When rhombohedral LuH<sub>2</sub>Br (R-3m) is calculated with r2SCAN+D3(BJ), the unit cell volume (hexagonal axes, 24 atoms) is 347.9 Å³.

When orthorhombic Y<sub>3</sub>CSb (Cmcm) is calculated with rev-vdW-DF2, the cell volume V is 464.6 Å³ and the number of formula units Z is 4.

When hexagonal AuCaSb (P6<sub>3</sub>mc) is calculated with LDA, the cell volume V is 137.5 Å³ and the number of atoms in the cell is 6.

When monoclinic AgLiNa<sub>6</sub>S<sub>4</sub> (C2/m) is calculated with PBEsol, the conventional cell volume is 547.5 Å³ and the number of atoms in the cell is 24.

When TaAl (I41/amd) is calculated with r2SCAN, the volume of the conventional unit cell (Z = 4) is 133.2 Å³.

We ran PBEsol on rhombohedral ZnRh<sub>4</sub>Sc<sub>3</sub> (R-3m) and found that its conventional cell volume (hexagonal axes) is 369.6 Å³ and its number of atoms in the cell is 24.

We ran LDA on tetragonal V<sub>2</sub>ScMgN (P4/mmm) and found that its cell volume (Z = 1) is 67.61 Å³.

When NbWSe4 (Pmmn) is calculated with rev-vdW-DF2, the unit cell volume (12 atoms) is 254.5 Å³.

We ran MS1 on rock-salt MgS (Fm-3m) and found that its unit cell volume is 141.0 Å³ and its number of atoms in the cell is 8.

When hexagonal AlPd<sub>3</sub> (P6<sub>3</sub>/mmc) is calculated with HSE06, the cell volume V is 116.5 Å³, the number of formula units Z is 2 and the volume per atom is 14.56 Å³.

We ran LDA on ThS (Fm-3m) and found that its unit cell volume is 178.2 Å³ and its number of atoms in the cell is 8.

When tetragonal NaTe (I4/mcm) is calculated with r2SCAN, the unit-cell volume (32 atoms) is 937.3 Å³.

We ran r2SCAN on tetragonal AlIrRh<sub>3</sub>Ti (P4/mmm) and found that its unit-cell volume is 165.7 Å³ and its number of atoms in the cell is 12.

We ran r2SCAN on monoclinic Sr<sub>2</sub>BaTeS<sub>2</sub> (Cc) and found that its unit cell volume is 789.9 Å³ and its number of formula units Z is 4.

We ran PET-MAD-S 1.6 (machine-learned potential) on rhombohedral Ba<sub>2</sub>KO<sub>6</sub>At (R-3) and found that its cell volume V (hexagonal axes) is 518.4 Å³ and its number of formula units Z is 3.

When rhombohedral Sb (R-3m) is calculated with rev-vdW-DF2, the cell volume (hexagonal axes, 6 atoms) is 188.0 Å³.

We ran PBE on zinc-blende MgSe and found that its volume of the unit cell is 215.1 Å³ and its number of formula units Z is 4.

When hexagonal NbKS<sub>2</sub> (P6<sub>3</sub>/mmc) is calculated with PBEsol, the cell volume V is 156.2 Å³ and the number of atoms in the cell is 8.

When tetragonal IrErSi<sub>3</sub> (I4mm) is calculated with MACE-MPA-0 (machine-learned potential), the conventional cell volume (Z = 2) is 171.7 Å³ and the volume per atom is 17.17 Å³.

We ran PET-OMat-S+D3(BJ) (machine-learned potential) on rhombohedral Zn<sub>3</sub>CdMgTe<sub>5</sub> (R3m) and found that its unit cell volume (hexagonal axes, 30 atoms) is 910.8 Å³.

We ran PET-MAD-S 1.6 (machine-learned potential) on monoclinic Ti<sub>10</sub>BC<sub>5</sub>Si<sub>4</sub> (P2/m) and found that its unit cell volume (Z = 1) is 251.8 Å³.

We ran SevenNet-0 (machine-learned potential) on trigonal ZnMgSSe (P3m1) and found that its unit cell volume (8 atoms) is 187.2 Å³.

We ran PBEsol on monoclinic In<sub>2</sub>Sr<sub>2</sub>O<sub>5</sub> (C2/m) and found that its conventional cell volume (Z = 2) is 264.2 Å³.

When tetragonal Mg<sub>2</sub>AgRbSb<sub>2</sub> (P4mm) is calculated with PET-OMAD-S (machine-learned potential), the cell volume (Z = 1) is 182.3 Å³ and the volume per atom is 30.38 Å³.

We ran MACE-MPA-0 (machine-learned potential) on rhombohedral Mg<sub>2</sub>Be<sub>2</sub>Se<sub>3</sub>Te (R3m) and found that its volume of the unit cell (hexagonal axes) is 563.0 Å³, its number of formula units Z is 3 and its volume per atom is 23.46 Å³.

When cubic ZnSc<sub>3</sub> (Pm-3m) is calculated with rev-vdW-DF2, the unit cell volume is 83.12 Å³ and the number of formula units Z is 1.

When orthorhombic AgCa (Cmcm) is calculated with HSE06, the cell volume V is 224.0 Å³ and the number of formula units Z is 4.

When tetragonal AlAg<sub>4</sub> (I4/m) is calculated with r2SCAN, the conventional cell volume (Z = 2) is 167.9 Å³ and the volume per atom is 16.79 Å³.

We ran r2SCAN on tetragonal Au<sub>4</sub>Cs<sub>6</sub>H (P4/mnc) and found that its unit cell volume (Z = 2) is 899.8 Å³.

When orthorhombic CuRb<sub>2</sub>Cl<sub>4</sub> (Cmce) is calculated with revPBE+D3, the cell volume is 803.9 Å³ and the number of formula units Z is 4.

When hexagonal NbTe (P-6m2) is calculated with OFR2, the volume of the conventional unit cell is 42.47 Å³, the number of atoms in the cell is 2 and the volume per atom is 21.24 Å³.

When Pb2SSe (R-3m) is calculated with PBE, the conventional cell volume (hexagonal axes) is 342.5 Å³ and the number of atoms in the cell is 12.